Simulation summary

FeScF6 (space group R-3) | r2SCAN+U and HSE06 | ε$_s$ 8.0
RbBe$_2$F$_5$ (space group C2, No. 5), sheared by +4.5% between the [010] and [100] axes | r2SCAN+D4 | ε$_s$ 4.5
Cu$_2$SiSeS$_2$ (space group Imm2, No. 44) | r2SCAN + SOC (remark: The undoped crystal's own electrons and holes change the coefficient by 10 μV/K or more up to 10¹⁹ per cm³ at 600 K and up to 10²⁰ at 900 K, and the second set's often at heavier doping and lower temperature too. Those values, of which some even have their sign reversed, hang on the gap, and on giving electrons and holes the same relaxation time. r2SCAN usually makes a gap too narrow. HSE06 gives these bands a gap of 1.26 eV) | ratio of c-axis electrical conductivity to relaxation time at room temperature without doping 9.5e-05 ×10¹⁸ per Ω m s | ratio of c-axis electrical conductivity to relaxation time at 600 K without doping 0.031 ×10¹⁸ per Ω m s | ratio of c-axis electrical conductivity to relaxation time at 900 K without doping 0.27 ×10¹⁸ per Ω m s
RbLi2TeI (space group I4mm, no. 107) | r2SCAN+rVV10 | electron effective mass m* 0.36 m_0